Simulation summary

Crystal	Space group	Case	Theory	Remark	Result
RuSe2 (100)/BaSnO3 (100) interface	-	-	r2SCAN+rVV10 with HSE06 band edges	-	valence band offset ΔEv (positive if lower in BaSnO3) 0.238 eV; conduction band offset ΔEc (positive if lower in BaSnO3) -1.12 eV
ilmenite-type ZnGeO3	-	Cl_O center, at the chemical potential limit most favorable to the defect	r2SCAN with HSE06 band edges	-	charge-state 0 formation energy (EF at the VB maximum) 3.85 eV
Cs4ThNp3Se8	R-3m, #166	-	r2SCAN+rVV10	-	magnitude of ms(Np) with SOC 3.65 μ_B; net spin magnetisation including spin-orbit coupling 12.49 μB per formula unit
C10H10CuN2O6P2	P-1, #2	-	r2SCAN+rVV10	-	electron effective mass mn* (density of states) 7.4 mₑ; 300 K effective density of conduction-band states NC 5.1e+20 cm⁻³; energy distance to the next-lowest conduction band with the same spin orientation 0.01 eV; energy distance to the bottom of the conduction band of opposite spin 1.18 eV; effective mass of holes 17 mₑ; density-of-states mass md* for holes 6.7 mₑ
CrFeCoSn	F-43m, #216	-	PBEsol	doubtful: two programs disagree under PBEsol	spin polarization near EF -2.63 %
RbGeBi	P63mc, #186	applied [1-100]–[0001] shear of +1.8%	r2SCAN	-	elastic strain energy 0.513 meV per atom; shear component of the stress tensor 0.252 GPa
diamond-cubic Ge	-	S_Ge–Al_Ge	HSE06	-	total spin moment for q = +1 0 μ_B; total spin moment for q = 0 1 μ_B; total spin moment for q = -1 0 μ_B
Co5NiAl6	Cmmm	-	r2SCAN	-	modulus of rigidity 121 GPa; tensile modulus 296 GPa; ν 0.22; theoretical density 6.20 g/cm³; bulk modulus 177 GPa; AU 0.48
Y2Au2In	P4/mbm, #127	-	r2SCAN	-	electron-phonon resistivity at 300 K 43.0 uOhm cm
Sc4HfCd	P4/mmm, #123	-	PBEsol	-	V/N 22.3 Å3/atom
V5Fe4Ru	P4/mmm	-	r2SCAN	-	magnetic polarization J 0.26 T; DOS spin polarization at EF 5 %
Sr3Ga3N5	P-1	electrons	r2SCAN + SOC	-	maximum power factor divided by relaxation time at 300 K 1.9 ×10¹⁰ W/(m K² s); maximum power factor divided by relaxation time at 600 K 5.3 ×10¹⁰ W/(m K² s); maximum power factor divided by relaxation time at 900 K 9.5 ×10¹⁰ W/(m K² s)
Ag2Al5	R-3m, #166	-	r2SCAN	-	worst-axis ρ0λ 9.91 ×10⁻¹⁶ Ω m²
Cu2GeTe2Se	Imm2, #44	-	r2SCAN+rVV10	-	theoretical E_gap with SO coupling 0.00 eV
YCu4Ge2	Cmmm, #65	-	r2SCAN	-	optical absorption per unit volume of a small spherical particle in water between 400 and 700 nm 21 μm²/μm³; optical absorption per unit volume of a small spherical particle in water between 700 and 1350 nm 6.3 μm²/μm³
C14H16O3	P21/m, #11	-	r2SCAN+rVV10	-	me* along b 7.3 mₑ; electron m* at 26° relative to the a axis 14 mₑ; effective electron mass at 7° to the [101] direction 22 mₑ